{"formula": "cubic GaSrH5", "sg": "F-43m", "xc": "HSE06+BSE", "589 nm refractive index with excitonic contributions included": 2.492}
{"formula": "I41/amd Sn(101) on Pm-3m TbZn(111), fit 4", "xc": "r²SCAN+rVV10", "interfacial work of separation [J/m2]": 2.21, "shortest nearest-neighbour distance across the interface [Å]": 2.83, "V_CPD [eV]": 1.87}
{"formula": "orthorhombic Hf3SiN(100)", "sg": "Cmcm", "case": "Hf3SiN-terminated, with Hf3SiN beneath", "xc": "r2SCAN", "specific surface energy [J/m2]": 2.6}
{"formula": "rhombohedral iridium sesquiselenide", "sg": "R-3c", "case": "hole carriers", "xc": "r²SCAN + SOC", "remark": "The undoped crystal's own electrons and holes change the coefficient by 10 μV/K or more up to 10¹⁸ per cm³ at 600 K and up to 10¹⁹ at 900 K, and the second set's often at heavier doping and lower temperature too. Those values hang on the gap, and on giving electrons and holes the same relaxation time. r2SCAN usually makes a gap too narrow. HSE06 gives these bands a gap of 1.07 eV", "S (900 K, doping 1e+18 cm⁻³) [μV K⁻¹]": 61, "S (900 K, doping 1e+19 cm⁻³) [μV K⁻¹]": 230, "S (900 K, doping 1e+20 cm⁻³) [μV K⁻¹]": 321, "S (900 K, doping 1e+21 cm⁻³) [μV K⁻¹]": 163}